DFT results

Se_Te (8-fold site) in Co2Y7Te2 in Imm2, no. 44 (substituted fraction x = 1/6) was studied in DFT (LDA) (remark: doubtful: it includes the strain energy of another functional's geometry), where its ΔE_sub equals -0.77 eV. Mn8Ge in I4/mmm was studied in HSEsol, where its volume equals 10.4 Å^3/atom. Within r²SCAN+U, FeLa2SbO7 in Imma, no. 74 is found to have a magnetic moment of 0.00 Bohr magnetons per atom. ZnSr2Sb2 in Cmc21, no. 36 was studied in r²SCAN+rVV10, where its hole eff. mass (a direction) equals 0.21 mₑ, its hole effective mass along [010] equals 0.63 mₑ and its hole effective mass along c equals 0.83 mₑ.